{"compound": "orthorhombic Lu3ScSe3O4", "space_group": "No. 38", "method": "DFT-PBEsol", "remark": "doubtful: the k-mesh, or the interpolation on it, may be too coarse", "theoretical smallest direct gap [eV]": 0.698}
{"compound": "orthorhombic Ru5Si3 (100)/rhombohedral Al2O3 (0001)", "method": "r2SCAN+rVV10 with HSE06 band edges", "remark": "this method failed a lab check: a barrier's change between two metals on one substrate", "Ec − EF at the interface [eV]": 4.46, "EF − Ev at the interface [eV]": 3.73}
{"compound": "orthorhombic K2MgTe2", "space_group": "No. 72", "method": "r2SCAN+rVV10", "total magnetic moment per atom [μB/atom]": 0.00}
{"compound": "SrCaFe2O4", "space_group": "I4/mmm", "method": "PET-OMat-S (machine-learned potential)", "C44 [GPa]": 30.84, "Hill-averaged Poisson ratio": 0.266, "longitudinal wave speed cL in a polycrystal [km/s]": 6.131, "transverse wave speed cT in a polycrystalline solid [km/s]": 3.465, "Debye temperature from elastic constants [K]": 480.4}
{"compound": "orthorhombic Li3Ti3Ir3SnSi2", "space_group": "No. 44", "method": "DFT-PBEsol", "remark": "doubtful", "effective mass of electrons [m_e]": 0.81}
{"compound": "CoNiZn2", "space_group": "P4/mmm", "method": "DFT-r2SCAN", "volume [Å³ per atom]": 11.7}
{"compound": "gamma′-Fe4N", "space_group": "Pm-3m", "method": "DFT-r2SCAN", "mean onsite force constant of the iron atoms [N/m]": 169, "mean onsite force constant of the nitrogen atoms [N/m]": 326}
{"compound": "Ba4SrIn", "space_group": "P4/mmm", "method": "DFT-r2SCAN", "dNN(Ba–In) [angstrom]": 3.64, "Ba–Ba nearest-neighbor distance [angstrom]": 4.13, "Sr–Sr nearest-neighbor distance [angstrom]": 4.25}
{"compound": "monoclinic Sc5SbTe5", "space_group": "No. 8", "method": "DFT-r2SCAN", "calculated density [g/cm^3]": 5.42, "E_compound − E_competing phases [meV/atom]": 34, "cohesive energy [eV atom⁻¹]": 4.45, "Fermi-level density of states [per eV per atom]": 0.47}
{"compound": "tetragonal Ta2Mo", "space_group": "No. 123", "method": "DFT-r2SCAN", "dNN(Ta–Mo) [angstrom]": 2.76, "Ta–Ta nearest-neighbor distance [angstrom]": 2.88}
{"compound": "tetragonal Mg5Rh4In", "space_group": "No. 123", "method": "DFT-PBEsol", "electronic density of states near the Fermi level (within about 0.4 eV) [states/eV per atom]": 0.559}
{"compound": "CaPtIn", "space_group": "P-62m", "method": "DFT-r2SCAN", "main component Vzz of the EFG tensor at Ca [×10²¹ V/m²]": -0.90, "EFG asymmetry parameter η at the Ca site": 0.14, "magnitude of the Ca quadrupole coupling constant [MHz]": 0.892, "highest zero-field quadrupole resonance frequency of the Ca nuclei [MHz]": 0.191, "main component Vzz of the EFG tensor at In [×10²¹ V/m²]": 3.67, "EFG asymmetry parameter η at the In site": 0.69}
{"compound": "orthorhombic SrMg2Zn6", "space_group": "No. 71", "method": "DFT-HSE06", "theoretical energy gap [eV]": 0.00}
{"compound": "trigonal FeWTe2", "space_group": "No. 156", "method": "r2SCAN+rVV10", "theoretical Eg (monolayer) [eV]": 0.27, "theoretical single-layer band gap including spin-orbit interaction [eV]": 0.21}
{"compound": "TiGe", "space_group": "Pnma", "method": "DFT-r2SCAN", "K0 [GPa]": 136}
{"compound": "tetragonal AgGa5Bi", "space_group": "No. 123", "method": "DFT-r2SCAN", "density of states at the Fermi level [per eV per atom]": 0.34}
{"compound": "InGa3P2Sb2", "space_group": "P-4m2", "method": "PET-MAD-S 1.6 (machine-learned potential)", "min. optical phonon freq. at Γ (imag. as negative) [cm⁻¹]": 57.47}
{"compound": "orthorhombic RbCeMnSe3", "space_group": "No. 63", "method": "r2SCAN+rVV10", "rigidity modulus [GPa]": 10.9, "Young's modulus E [GPa]": 28.5, "Poisson's ratio (μ)": 0.31, "calculated density [g/cm^3]": 4.70, "bulk modulus (K) [GPa]": 23.0, "universal anisotropy index A^U": 12}
{"compound": "amorphous Al46Si40Ta14 oxynitride with 13% N", "method": "DFT-r2SCAN", "remark": "a learned potential made the glass", "form. energy [eV atom⁻¹]": -2.726}
{"compound": "monoclinic Pd2NiF8 (100)", "space_group": "No. 12", "system": "4.5-Å-thick slab", "method": "DFT-HSE06", "remark": "not the ground state; doubtful", "total magnetic moment per atom [μB/atom]": 0.18}
{"compound": "orthorhombic Sr3AsSb", "space_group": "No. 59", "method": "GW (G0W0@r2SCAN)", "theoretical smallest direct gap [eV]": 1.674}
{"compound": "monoclinic Rb2Bi2PaS6", "space_group": "No. 12", "method": "r2SCAN+rVV10", "magnitude of the Bi quadrupole coupling constant [MHz]": 41.8, "highest zero-field quadrupole resonance frequency of the Bi nuclei [MHz]": 6.38}
{"compound": "tetragonal CoPaON", "space_group": "No. 123", "method": "DFT-r2SCAN", "ε′(633 nm)": 9.1, "imaginary part of the relative permittivity at 633 nm": 5.8}
{"compound": "cubic Fr2PtCl6", "space_group": "No. 225", "method": "r2SCAN+rVV10 shifted to the HSE06 gap", "long-wavelength index of refraction": 1.88, "high-frequency relative permittivity": 3.55, "index of refraction at 589 nm": 1.94, "constringence": 20, "direct-transition absorption onset at α = 1 × 10⁴ cm⁻¹ [eV]": 3.76, "theoretical E_onset − Eg [eV]": 0.38}